{"compound": "Ga2MoTa2", "space_group": "P4/mbm, no. 127", "method": "PET-OMAD-S (machine-learned potential)", "volume of the unit cell (10 atoms) [Å³]": 157.3, "volume per atom [Å³]": 15.73}
{"compound": "Mn6Ge", "space_group": "P21/m", "method": "r²SCAN", "volume of the unit cell (14 atoms) [Å³]": 204.1}
{"compound": "rhombohedral antimony selenide", "method": "r2SCAN+rVV10", "volume of the unit cell (hexagonal axes) [Å³]": 408.8, "number of formula units Z": 3}
{"compound": "Ga3P2As", "space_group": "P3m1, no. 156", "method": "LDA", "volume of the unit cell [Å³]": 122.5, "number of atoms in the cell": 6}
{"compound": "ZnK2Rb2As2", "space_group": "R-3m, no. 166", "method": "r2SCAN+rVV10", "volume of the unit cell (hexagonal axes, 21 atoms) [Å³]": 790.2}
{"compound": "AgZn2GaSe4", "space_group": "Pm", "method": "PET-OMat-S (machine-learned potential)", "volume of the unit cell [Å³]": 199.5, "number of atoms in the cell": 8, "volume per atom [Å³]": 24.94}
{"compound": "Sn3GaMnAg7Te4Se8", "space_group": "P1, no. 1", "method": "r2SCAN+rVV10", "volume of the unit cell [Å³]": 672.2, "number of atoms in the cell": 24, "volume per atom [Å³]": 28.01}
{"compound": "CO2", "space_group": "P6222", "method": "r²SCAN", "volume of the unit cell [Å³]": 72.20, "number of atoms in the cell": 9}
{"compound": "PdAcAs", "space_group": "P63/mmc, no. 194", "method": "r²SCAN", "volume of the unit cell [Å³]": 145.2, "number of formula units Z": 2}
{"compound": "Ca3SbBrCl2", "space_group": "P4/mmm, no. 123", "method": "r2SCAN+D4", "volume of the unit cell (7 atoms) [Å³]": 213.5}
{"compound": "CrCaLiF6", "space_group": "P-31c, no. 163", "method": "r²SCAN", "volume of the unit cell (18 atoms) [Å³]": 218.9, "volume per atom [Å³]": 12.16}
{"compound": "Ti", "space_group": "Im-3m", "method": "PBEsol", "volume of the unit cell [Å³]": 33.04, "number of atoms in the cell": 2}
{"compound": "RhLiNa2H6", "space_group": "P-3m1, no. 164", "method": "PBEsol", "volume of the unit cell [Å³]": 114.5, "number of formula units Z": 1}
{"compound": "Ni3Pd2RuFe2", "space_group": "Pmm2, no. 25", "method": "PBE", "volume of the unit cell [Å³]": 102.2, "number of formula units Z": 1}
{"compound": "VSc4Zn3Ag8F28", "space_group": "P-1, no. 2", "method": "r²SCAN", "volume of the unit cell (44 atoms) [Å³]": 613.4, "volume per atom [Å³]": 13.94}
{"compound": "AlInAg2Zn2Zr2", "space_group": "P-4m2, no. 115", "method": "MACE-MPA-0 (machine-learned potential)", "volume of the unit cell (8 atoms) [Å³]": 145.1}